Al$_{2}$BAs$_{3}$ (P3m1, trigonal) | PET-MAD-S 1.6 (machine-learned potential) | conventional cell volume: 119.1 Å³ | number of atoms in the cell: 6
Ir (I4/mmm) | HSE | conventional cell volume (2 atoms): 29.10 Å³ | volume per atom: 14.55 Å³
PbTiZrO$_{2}$ (Cmcm, orthorhombic) | r²SCAN | conventional cell volume (20 atoms): 317.7 Å³
ScInAlN3 (Cm) | GGA-PBE | conventional cell volume (Z = 4): 324.7 Å³ | volume per atom: 13.53 Å³
PtNa$_{2}$C$_{2}$ (P$\bar{3}$m1, trigonal) | r²SCAN | conventional cell volume (Z = 1): 90.35 Å³
ordered Zr$_{0.125}$Ti$_{0.875}$Si (Pmmm, orthorhombic) | PET-MAD-S 1.6 (machine-learned potential) | conventional cell volume: 239.6 Å³ | number of atoms in the cell: 16
Tl$_{2}$Te$_{3}$ (C2/c, monoclinic) | r²SCAN | conventional cell volume (20 atoms): 696.0 Å³
NiPd2In3 (P-3m1) | r2SCAN+rVV10 | conventional cell volume (Z = 1): 99.14 Å³